Calculations on RuPdNi$_2$B$_2$ in Fmm2 with OFR2 (remark: doubtful: the average over energy may be far from the value at the Fermi level itself, and can even change the other way) yield a near-Fermi-level density of states (DOS, window half-width ≈ 0.2 eV) of 0.525 states/eV per atom.

With LDA+U, we obtain for SrCaFeGeO6 in F-43m (on the lattice of SrCaFeSnO6) a near-Fermi-level density of states (DOS, window half-width ≈ 0.2 eV) of 0.542 states/eV per atom, a DOS spin polarization near E$_F$ of 15.87 % and a maximum local spin moment of 4.033 μ_B.

With DFT-LDA, we obtain for Ag2BeSnTe4 in I-42m, no. 121 a near-Fermi-level density of states (DOS, window half-width ≈ 0.2 eV) of 0.203 states/eV per atom.

With MS-B86bl, we obtain for Zr2AgAl in P4/mmm (+0.5% uniaxial strain along [110]) (remark: doubtful: the average over energy may be far from the value at the Fermi level itself, and can even change the other way) a near-Fermi-level density of states (DOS, window half-width ≈ 0.2 eV) of 0.803 states/eV per atom.

Calculations on MnCoFe$_2$ in P4/mmm with WC yield a near-Fermi-level density of states (DOS, window half-width ≈ 0.2 eV) of 1.015 states/eV per atom, a mean Fermi speed of 2.150 10⁵ m/s, a DOS spin polarization near E$_F$ of 15.19 % and a maximum local spin moment of 2.342 μ_B.

Calculations on HfTi$_2$S$_5$Se in P3m1 with DFT-LDA yield a near-Fermi-level density of states (DOS, window half-width ≈ 0.2 eV) of 0.176 states/eV per atom.

Calculations on Fe$_3$Ni$_5$ in Cmmm with r2SCAN meta-GGA yield a near-Fermi-level density of states (DOS, window half-width ≈ 0.2 eV) of 0.571 states/eV per atom, a DOS spin polarization near E$_F$ of -54.47 % and a maximum local spin moment of 3.065 μ_B.

With HSE06 hybrid DFT, we obtain for BaCu$_2$ in Fd-3m a near-Fermi-level density of states (DOS, window half-width ≈ 0.2 eV) of 0.246 states/eV per atom.

Calculations on InGa$_4$As$_2$Sb$_3$ in R3m ([0001] axis strained uniaxially by -0.75%) with MS-PBEl yield a near-Fermi-level density of states (DOS, window half-width ≈ 0.2 eV) of 0.031 states/eV per atom.

With DFT (PBEsol), we obtain for AgCuAl in I4mm a near-Fermi-level density of states (DOS, window half-width ≈ 0.2 eV) of 0.225 states/eV per atom and a mean Fermi speed of 10.98 10⁵ m/s.

Calculations on Ti6RhTe2 in P-62m with DFT (PBEsol) yield a near-Fermi-level density of states (DOS, window half-width ≈ 0.2 eV) of 0.865 states/eV per atom, a modulus of rigidity (Hill average) of 59.95 GPa, a Hill-averaged Young's modulus of 156.7 GPa, an elastic constant C$_{11}$ of 215.3 GPa, an elastic constant C$_{12}$ of 110.8 GPa and an elastic constant C$_{13}$ of 94.41 GPa.

With DFT-LDA, we obtain for Mn2Al3Ga3 in C222 (+2.4% biaxial strain in the (001) plane) a near-Fermi-level density of states (DOS, window half-width ≈ 0.2 eV) of 0.452 states/eV per atom, a DOS spin polarization near E$_F$ of 29.52 % and a maximum local spin moment of 1.864 μ_B.

Calculations on Y$_2$OsPt$_3$Si$_4$ in P-4m2 with WC yield a near-Fermi-level density of states (DOS, window half-width ≈ 0.2 eV) of 0.324 states/eV per atom.

Calculations on TaInS$_2$ in P-6m2 (under uniaxial strain of +2.4% in the [0001] direction, other dimensions fixed) with TM yield a near-Fermi-level density of states (DOS, window half-width ≈ 0.2 eV) of 0.359 states/eV per atom, a mean Fermi speed of 5.248 10⁵ m/s and a uniaxial stress (tension positive) of 3.050 GPa.

With DFT-LDA, we obtain for the (110) face of NaCl-type InAs (8.0-Å-thick slab) a near-Fermi-level density of states (DOS, window half-width ≈ 0.2 eV) of 0.432 states/eV per atom.

With optB88-vdW, we obtain for InSbTe$_3$ in R3m (+4.5% shear deformation between [1-100] and [0001]) a near-Fermi-level density of states (DOS, window half-width ≈ 0.2 eV) of 0.122 states/eV per atom, an energy relative to the unstrained structure of 1.016 meV/atom and a shearing stress of 0.236 GPa.

Calculations on ScZr$_4$In in Cmmm with DFT-LDA yield a near-Fermi-level density of states (DOS, window half-width ≈ 0.2 eV) of 1.197 states/eV per atom.

Calculations on PuGa in Pm-3m with r2SCAN meta-GGA yield a near-Fermi-level density of states (DOS, window half-width ≈ 0.2 eV) of 2.641 states/eV per atom, a mean Fermi speed of 1.598 10⁵ m/s, a DOS spin polarization near E$_F$ of 80.11 %, a maximum local spin moment of 5.074 μ_B and a ΔE relative to I4/mmm of 88.07 meV/atom.

With HSE06+D3(BJ), we obtain for HfZrSe$_2$Te$_2$ in C2/m ((100) in-plane biaxial strain of -1.6%) a near-Fermi-level density of states (DOS, window half-width ≈ 0.2 eV) of 0.115 states/eV per atom, an energy relative to the unstrained structure of 5.069 meV/atom and a mean biaxial stress (tension positive) of -1.843 GPa.

With HSE06 hybrid DFT, we obtain for MoNiAl2 in Fm-3m (+3% biaxial strain in the (001) plane) a near-Fermi-level density of states (DOS, window half-width ≈ 0.2 eV) of 0.688 states/eV per atom, a mean Fermi speed of 4.739 10⁵ m/s and a mean biaxial stress (tension positive) of 7.810 GPa.

Calculations on LaMnTiSn$_2$ in I-4m2 with mBEEF (remark: doubtful) yield a near-Fermi-level density of states (DOS, window half-width ≈ 0.2 eV) of 0.667 states/eV per atom, a DOS spin polarization near E$_F$ of -28.71 % and a maximum local spin moment of 3.738 μ_B.

Calculations on In4Pb in P-3m1 with HSE06 hybrid DFT yield a near-Fermi-level density of states (DOS, window half-width ≈ 0.2 eV) of 0.399 states/eV per atom.

With BEEF-vdW, we obtain for the (0001) face of CoCu$_6$ in R-3m (14.4-Å-thick slab) a near-Fermi-level density of states (DOS, window half-width ≈ 0.2 eV) of 0.467 states/eV per atom, a DOS spin polarization near E$_F$ of -32.52 % and a maximum local spin moment of 1.602 μ_B.

With mBEEF, we obtain for V2O in P-3m1 a near-Fermi-level density of states (DOS, window half-width ≈ 0.2 eV) of 0.660 states/eV per atom and a mean Fermi speed of 2.521 10⁵ m/s.

With r2SCAN meta-GGA, we obtain for InGa$_3$N$_2$Sb$_2$ in Cm a near-Fermi-level density of states (DOS, window half-width ≈ 0.2 eV) of 0.124 states/eV per atom.

With DFT (PBEsol), we obtain for AgCu$_2$Bi in Pmmn a near-Fermi-level density of states (DOS, window half-width ≈ 0.2 eV) of 0.344 states/eV per atom.

Calculations on CoSn in Pm-3m (constrained to the CoAl lattice) with DFT (PBEsol) yield a near-Fermi-level density of states (DOS, window half-width ≈ 0.2 eV) of 0.721 states/eV per atom, a mean Fermi speed of 4.061 10⁵ m/s, a modulus of rigidity (Hill average) of 123.3 GPa, a Hill-averaged Young's modulus of 341.3 GPa, an elastic constant C$_{11}$ of 582.0 GPa and an elastic constant C$_{12}$ of 445.2 GPa.

Calculations on AgCu$_2$Al in Pm ([010] axis strained uniaxially by -1.2%) with rSCAN yield a near-Fermi-level density of states (DOS, window half-width ≈ 0.2 eV) of 0.264 states/eV per atom.

Calculations on ZrTaNi$_2$Ge$_4$ in P4mm (+3.6% shear deformation between [001] and [100]) with DFT-LDA yield a near-Fermi-level density of states (DOS, window half-width ≈ 0.2 eV) of 0.763 states/eV per atom.

Calculations on Ba$_4$AuZn in P4/mmm with rVV10 yield a near-Fermi-level density of states (DOS, window half-width ≈ 0.2 eV) of 1.147 states/eV per atom.

With r2SCAN+rVV10, we obtain for V$_4$WC$_4$P in R-3m a near-Fermi-level density of states (DOS, window half-width ≈ 0.2 eV) of 0.697 states/eV per atom.

Calculations on Hf$_3$RhFe$_2$Al$_3$ in P-62m with HSE06 hybrid DFT yield a near-Fermi-level density of states (DOS, window half-width ≈ 0.2 eV) of 0.575 states/eV per atom.